DFT results

We ran r²SCAN+rVV10 on Bi<sub>2</sub>CaSb [#123] and found that its absolute value of eQV_zz/h at the bismuth nucleus is 418 MHz, its position of the highest-frequency peak in the bismuth NQR spectrum is 69.3 MHz, its electric field gradient V<sub>zz</sub> at Sb is 29.4 ×10²¹ V/m², its Sb quadrupolar asymmetry parameter η<sub>Q</sub> is 0.00, its absolute value of eQV_zz/h at the antimony nucleus is 386 MHz and its position of the highest-frequency peak in the antimony NQR spectrum is 116 MHz.
We ran r²SCAN on BaRh2GaGe [I4mm] and found that its absolute value of eQV_zz/h at the germanium nucleus is 22.8 MHz and its position of the highest-frequency peak in the germanium NQR spectrum is 3.79 MHz.
When InVTi<sub>2</sub> [#123] is calculated with r²SCAN, the absolute value of eQV_zz/h at the vanadium nucleus is 6.03 MHz, the position of the highest-frequency peak in the vanadium NQR spectrum is 1.29 MHz, the electric field gradient V<sub>zz</sub> at In is -7.52 ×10²¹ V/m², the In quadrupolar asymmetry parameter η<sub>Q</sub> is 0.00, the absolute value of eQV_zz/h at the indium nucleus is 140 MHz and the position of the highest-frequency peak in the indium NQR spectrum is 23.4 MHz.
When Ca<sub>2</sub>SrTeO<sub>6</sub> [#148] is calculated with r²SCAN, the absolute value of eQV_zz/h at the calcium nucleus is 3.40 MHz, the position of the highest-frequency peak in the calcium NQR spectrum is 0.729 MHz, the electric field gradient V<sub>zz</sub> at Te is -1.89 ×10²¹ V/m², the Te quadrupolar asymmetry parameter η<sub>Q</sub> is 0.00, the electric field gradient V<sub>zz</sub> at O is 10.3 ×10²¹ V/m² and the O quadrupolar asymmetry parameter η<sub>Q</sub> is 0.18.
When LiKSe [#129] is calculated with r²SCAN, the absolute value of eQV_zz/h at the lithium nucleus is 0.058 MHz, the position of the highest-frequency peak in the lithium NQR spectrum is 0.029 MHz, the electric field gradient V<sub>zz</sub> at Se is 1.47 ×10²¹ V/m² and the Se quadrupolar asymmetry parameter η<sub>Q</sub> is 0.00.
We ran r²SCAN+U on tetragonal spinel V<sub>2</sub>MnO<sub>4</sub> [#88] and found that its absolute value of eQV_zz/h at the vanadium nucleus is 9.74 MHz, its position of the highest-frequency peak in the vanadium NQR spectrum is 2.08 MHz, its electric field gradient V<sub>zz</sub> at O is -0.78 ×10²¹ V/m², its O quadrupolar asymmetry parameter η<sub>Q</sub> is 0.36, its absolute value of eQV_zz/h at the oxygen nucleus is 0.482 MHz and its position of the highest-frequency peak in the oxygen NQR spectrum is 0.141 MHz.
We ran r²SCAN on Al<sub>2</sub>Cu<sub>2</sub>PtNiTi<sub>2</sub> [#115] and found that its absolute value of eQV_zz/h at the nickel nucleus is 1.84 MHz, its position of the highest-frequency peak in the nickel NQR spectrum is 0.921 MHz, its electric field gradient V<sub>zz</sub> at Al is 0.19 ×10²¹ V/m², its absolute value of eQV_zz/h at the aluminum nucleus is 0.679 MHz and its position of the highest-frequency peak in the aluminum NQR spectrum is 0.203 MHz.
When Cu<sub>2</sub>Hf<sub>2</sub>Mg [#127] is calculated with r²SCAN, the absolute value of eQV_zz/h at the hafnium nucleus is 1344 MHz, the position of the highest-frequency peak in the hafnium NQR spectrum is 285 MHz, the electric field gradient V<sub>zz</sub> at Cu is -2.70 ×10²¹ V/m², the Cu quadrupolar asymmetry parameter η<sub>Q</sub> is 0.31, the absolute value of eQV_zz/h at the copper nucleus is 14.4 MHz and the position of the highest-frequency peak in the copper NQR spectrum is 7.30 MHz.
When Cs2BiWO4(PO4) [Ibca] is calculated with r²SCAN, the absolute value of eQV_zz/h at the bismuth nucleus is 90.0 MHz, the position of the highest-frequency peak in the bismuth NQR spectrum is 14.3 MHz, the electric field gradient V<sub>zz</sub> at W is 3.54 ×10²¹ V/m², the W quadrupolar asymmetry parameter η<sub>Q</sub> is 0.86, the electric field gradient V<sub>zz</sub> at P is 1.10 ×10²¹ V/m² and the P quadrupolar asymmetry parameter η<sub>Q</sub> is 0.90.
When TiMgBaF<sub>7</sub> [#14] is calculated with r²SCAN+U, the absolute value of eQV_zz/h at the magnesium nucleus is 4.03 MHz, the position of the highest-frequency peak in the magnesium NQR spectrum is 1.19 MHz, the electric field gradient V<sub>zz</sub> at Ti is 6.33 ×10²¹ V/m², the Ti quadrupolar asymmetry parameter η<sub>Q</sub> is 0.10, the absolute value of eQV_zz/h at the titanium nucleus is 37.8 MHz and the position of the highest-frequency peak in the titanium NQR spectrum is 8.09 MHz.
We ran r²SCAN on Sc<sub>4</sub>ZnN<sub>2</sub>S [#187] and found that its absolute value of eQV_zz/h at the nitrogen nucleus is 0.045 MHz, its position of the highest-frequency peak in the nitrogen NQR spectrum is 0.034 MHz, its electric field gradient V<sub>zz</sub> at S is 3.42 ×10²¹ V/m², its S quadrupolar asymmetry parameter η<sub>Q</sub> is 0.00, its absolute value of eQV_zz/h at the sulfur nucleus is 5.74 MHz and its position of the highest-frequency peak in the sulfur NQR spectrum is 2.87 MHz.
We ran r²SCAN on Ba2BiTaO6 [R-3] and found that its absolute value of eQV_zz/h at the bismuth nucleus is 5.67 MHz, its position of the highest-frequency peak in the bismuth NQR spectrum is 0.944 MHz, its electric field gradient V<sub>zz</sub> at Ta is 1.46 ×10²¹ V/m², its Ta quadrupolar asymmetry parameter η<sub>Q</sub> is 0.00, its absolute value of eQV_zz/h at the tantalum nucleus is 112 MHz and its position of the highest-frequency peak in the tantalum NQR spectrum is 24.0 MHz.
We ran r²SCAN on Nb4MoRu [P4/mmm] and found that its absolute value of eQV_zz/h at the ruthenium nucleus is 58.8 MHz and its position of the highest-frequency peak in the ruthenium NQR spectrum is 17.6 MHz.
When CuLaF<sub>6</sub> [#148] is calculated with r²SCAN, the absolute value of eQV_zz/h at the copper nucleus is 0.322 MHz, the position of the highest-frequency peak in the copper NQR spectrum is 0.161 MHz, the electric field gradient V<sub>zz</sub> at F is 12.5 ×10²¹ V/m² and the F quadrupolar asymmetry parameter η<sub>Q</sub> is 0.13.
We ran r²SCAN on La<sub>2</sub>NCl<sub>2</sub>F [#72] and found that its absolute value of eQV_zz/h at the nitrogen nucleus is 0.326 MHz, its position of the highest-frequency peak in the nitrogen NQR spectrum is 0.322 MHz, its electric field gradient V<sub>zz</sub> at Cl is 0.85 ×10²¹ V/m², its Cl quadrupolar asymmetry parameter η<sub>Q</sub> is 0.94, its absolute value of eQV_zz/h at the chlorine nucleus is 1.68 MHz and its position of the highest-frequency peak in the chlorine NQR spectrum is 0.957 MHz.
We ran r²SCAN on Zn<sub>3</sub>Ca<sub>2</sub>Sr<sub>2</sub> [#166] and found that its absolute value of eQV_zz/h at the calcium nucleus is 1.61 MHz and its position of the highest-frequency peak in the calcium NQR spectrum is 0.345 MHz.
When La3CuGaSe7 [P63] is calculated with r²SCAN+rVV10, the absolute value of eQV_zz/h at the copper nucleus is 21.0 MHz, the position of the highest-frequency peak in the copper NQR spectrum is 10.5 MHz, the electric field gradient V<sub>zz</sub> at Ga is -0.67 ×10²¹ V/m², the Ga quadrupolar asymmetry parameter η<sub>Q</sub> is 0.00, the absolute value of eQV_zz/h at the gallium nucleus is 2.77 MHz and the position of the highest-frequency peak in the gallium NQR spectrum is 1.39 MHz.
When GaZnCuTi [#47] is calculated with r²SCAN, the absolute value of eQV_zz/h at the copper nucleus is 9.04 MHz, the position of the highest-frequency peak in the copper NQR spectrum is 4.72 MHz, the electric field gradient V<sub>zz</sub> at Zn is 3.88 ×10²¹ V/m², the Zn quadrupolar asymmetry parameter η<sub>Q</sub> is 0.19, the absolute value of eQV_zz/h at the zinc nucleus is 11.4 MHz and the position of the highest-frequency peak in the zinc NQR spectrum is 3.41 MHz.
We ran r²SCAN+U on CrCaP<sub>2</sub>O<sub>7</sub> [#2] and found that its absolute value of eQV_zz/h at the chromium nucleus is 15.2 MHz and its position of the highest-frequency peak in the chromium NQR spectrum is 7.61 MHz.
When GaHf<sub>2</sub>Ge [#11] is calculated with r²SCAN, the absolute value of eQV_zz/h at the germanium nucleus is 18.8 MHz and the position of the highest-frequency peak in the germanium NQR spectrum is 3.05 MHz.
We ran r²SCAN on In<sub>2</sub>ZnTi<sub>3</sub> [#123] and found that its absolute value of eQV_zz/h at the indium nucleus is 231 MHz and its position of the highest-frequency peak in the indium NQR spectrum is 38.5 MHz.
When ScBaS<sub>2</sub>F [#123] is calculated with r²SCAN, the absolute value of eQV_zz/h at the scandium nucleus is 3.19 MHz, the position of the highest-frequency peak in the scandium NQR spectrum is 0.684 MHz, the electric field gradient V<sub>zz</sub> at S is 1.85 ×10²¹ V/m², the S quadrupolar asymmetry parameter η<sub>Q</sub> is 0.45, the absolute value of eQV_zz/h at the sulfur nucleus is 3.10 MHz and the position of the highest-frequency peak in the sulfur NQR spectrum is 1.60 MHz.
We ran r²SCAN on Ti2InSb3 [P-4m2] and found that its absolute value of eQV_zz/h at the indium nucleus is 157 MHz and its position of the highest-frequency peak in the indium NQR spectrum is 26.2 MHz.
We ran r²SCAN+rVV10 on ZrCs<sub>4</sub>Te<sub>4</sub> [#137] and found that its absolute value of eQV_zz/h at the zirconium nucleus is 7.53 MHz, its position of the highest-frequency peak in the zirconium NQR spectrum is 2.26 MHz, its electric field gradient V<sub>zz</sub> at Te is -3.11 ×10²¹ V/m² and its Te quadrupolar asymmetry parameter η<sub>Q</sub> is 0.82.
We ran r²SCAN on MoScB<sub>3</sub> [#63] and found that its absolute value of eQV_zz/h at the molybdenum nucleus is 4.60 MHz and its position of the highest-frequency peak in the molybdenum NQR spectrum is 1.27 MHz.
We ran r²SCAN+rVV10 on Cs₂Pd₂UTe₄ [C2/m, #12] and found that its absolute value of eQV_zz/h at the palladium nucleus is 99.6 MHz and its position of the highest-frequency peak in the palladium NQR spectrum is 26.9 MHz.
We ran r²SCAN on CuNiFe<sub>2</sub>N [#123] and found that its absolute value of eQV_zz/h at the nitrogen nucleus is 0.530 MHz and its position of the highest-frequency peak in the nitrogen NQR spectrum is 0.485 MHz.
When Cu<sub>2</sub>Mg<sub>2</sub>SrGe<sub>2</sub> [#166] is calculated with r²SCAN, the absolute value of eQV_zz/h at the magnesium nucleus is 2.67 MHz, the position of the highest-frequency peak in the magnesium NQR spectrum is 0.801 MHz, the electric field gradient V<sub>zz</sub> at Cu is 5.37 ×10²¹ V/m², the Cu quadrupolar asymmetry parameter η<sub>Q</sub> is 0.00, the absolute value of eQV_zz/h at the copper nucleus is 28.6 MHz and the position of the highest-frequency peak in the copper NQR spectrum is 14.3 MHz.
When SrZnGa2Sn [Imm2] is calculated with r²SCAN, the absolute value of eQV_zz/h at the zinc nucleus is 8.46 MHz, the position of the highest-frequency peak in the zinc NQR spectrum is 2.53 MHz, the electric field gradient V<sub>zz</sub> at Sn is -13.1 ×10²¹ V/m² and the Sn quadrupolar asymmetry parameter η<sub>Q</sub> is 0.36.
When TiMgY<sub>2</sub>N [#123] is calculated with r²SCAN, the absolute value of eQV_zz/h at the nitrogen nucleus is 1.70 MHz and the position of the highest-frequency peak in the nitrogen NQR spectrum is 1.28 MHz.
We ran r²SCAN on YMn2GeN [Cmcm] and found that its absolute value of eQV_zz/h at the nitrogen nucleus is 0.981 MHz and its position of the highest-frequency peak in the nitrogen NQR spectrum is 0.806 MHz.
We ran r²SCAN on NiCuSeS [#160] and found that its absolute value of eQV_zz/h at the sulfur nucleus is 0.850 MHz and its position of the highest-frequency peak in the sulfur NQR spectrum is 0.489 MHz.